First-principles data

r2SCAN meta-GGA run on LaSc₂N₃ (C2/m, no. 12) finished: cell volume (144 atoms) = 1940 Å³
SevenNet-0+D3(BJ) (machine-learned potential) run on Mg₂SiO₄ (P3̄m1, no. 164) finished: cell volume (Z = 2) = 146.3 Å³
r2SCAN meta-GGA run on HfSiO₄ (P2₁/m, no. 11) finished: cell volume (12 atoms) = 126.8 Å³
MACE-MPA-0 (machine-learned potential) run on La₂Au₄AgSn (R3̄m, no. 166) finished: cell volume (hexagonal axes) = 566.5 Å³, number of atoms in the cell = 24
LAK run on C₃Si (P3m1, no. 156) finished: cell volume = 32.73 Å³, number of atoms in the cell = 4, volume per atom = 8.183 Å³
DFT-LDA run on V₂CoNi₂Si₄ (P3m1, no. 156) finished: cell volume (9 atoms) = 116.4 Å³, volume per atom = 12.93 Å³
PET-MAD (a learned potential that was trained on r2SCAN), at its own relaxed structure and not DFT's run on Lu₅Ge₃ (P6₃/mcm, no. 193) finished: cell volume = 363.5 Å³, number of atoms in the cell = 16
DFT-LDA run on Nb₃Mo₃Co₇ (R3m, no. 160) finished: cell volume (hexagonal axes) = 484.2 Å³, number of atoms in the cell = 39, volume per atom = 12.41 Å³
r2SCAN meta-GGA run on Sc₆GaBi₂ (P6̄2m, no. 189) finished: cell volume (Z = 1) = 213.8 Å³
r2SCAN meta-GGA run on CaZn₂AlSi (Imm2, no. 44) finished: cell volume (Z = 2) = 182.4 Å³, volume per atom = 18.24 Å³
r2SCAN meta-GGA run on rock-salt TbAs finished: cell volume = 198.5 Å³, number of formula units Z = 4
PET-MAD-S 1.6 (machine-learned potential) run on Hg₂SSe (P4̄m2, no. 115) finished: cell volume (8 atoms) = 223.5 Å³
HSE06 hybrid DFT run on Zn₂SnSiP₄ (I4̄, no. 82) finished: cell volume (16 atoms) = 334.1 Å³
PET-OMAD-S (machine-learned potential) run on mohite (Cu₂SnS₃) finished: cell volume (24 atoms) = 468.4 Å³
MACE-MPA-0 (machine-learned potential) run on Sc₃AuGa₃Ge₂ (P6̄2m, no. 189) finished: cell volume = 164.1 Å³, number of atoms in the cell = 9, volume per atom = 18.23 Å³
DFT (PBEsol) run on L12 Pd₃Sn finished: cell volume (Z = 1) = 62.80 Å³
r2SCAN meta-GGA run on MnFeSi (P3m1, no. 156) finished: cell volume = 63.96 Å³, number of formula units Z = 2
vdW-DF-cx run on rock-salt NaCl finished: cell volume = 180.9 Å³, number of formula units Z = 4, volume per atom = 22.61 Å³
DFT-LDA run on Sr2SiN2Cl2 (C2/m) finished: cell volume = 294.2 Å³, number of formula units Z = 2
rVV10 run on NbSnPt₂S₈ (C2/m, no. 12) finished: cell volume (24 atoms) = 499.2 Å³, volume per atom = 20.80 Å³
r2SCAN+rVV10 run on SrCaAu₂Sb₂ (P3̄m1, no. 164) finished: cell volume (6 atoms) = 158.0 Å³
r2SCAN meta-GGA run on BiMg₂ScMo₆O₂₄ (P2₁, no. 4) finished: cell volume = 1163 Å³, number of formula units Z = 2, volume per atom = 17.10 Å³
DFT (PBEsol) run on Bi₂CoFeO₆ (P4mm, no. 99) finished: cell volume (Z = 1) = 127.2 Å³, volume per atom = 12.72 Å³
DFT (PBE) run on LiSbZr₂O₆ (P4/mmm, no. 123) finished: cell volume = 139.9 Å³, number of atoms in the cell = 10
PBE+D3(BJ) run on Au2Ga2S3Se (P3m1) finished: cell volume = 173.2 Å³, number of formula units Z = 1
PET-OMat-S (machine-learned potential) run on Fe12NiPd3 (Pm-3m) finished: cell volume = 201.1 Å³, number of atoms in the cell = 16, volume per atom = 12.57 Å³
vdW-DF-C09 run on ScAgBr₄ (P2/m, no. 10) finished: cell volume = 164.5 Å³, number of formula units Z = 1, volume per atom = 27.42 Å³
r2SCAN+rVV10 run on Ag₃AuGa₄Te₈ (P1, no. 1) finished: cell volume (16 atoms) = 479.8 Å³
r2SCAN+rVV10 run on SnGe₂O₅ (P2₁/c, no. 14) finished: cell volume (32 atoms) = 378.9 Å³
PET-OMat-S (machine-learned potential) run on BaMoV2O8 (P-3m1) finished: cell volume (12 atoms) = 202.8 Å³
r2SCAN meta-GGA run on Cu₃InO₆ (P2/m, no. 10) finished: cell volume (Z = 1) = 117.9 Å³, volume per atom = 11.79 Å³
EAM (force field) run on Cu4Ag5 (I4/mmm) finished: cell volume (18 atoms) = 273.3 Å³